C7H9CuNO7P2 (space group P-1)
functional: r²SCAN+rVV10
bulk modulus: 32 GPa

Y2ZnGeN4 (space group I-4)
functional: DFT (LDA)
bulk modulus: 144 GPa

tetragonal BaPtGa₆ (space group P4/mmm, tetragonal)
functional: DFT (r2SCAN)
bulk modulus: 75 GPa

Sc3TiIr4 (space group P4/mmm)
functional: DFT (r2SCAN)
bulk modulus: 187 GPa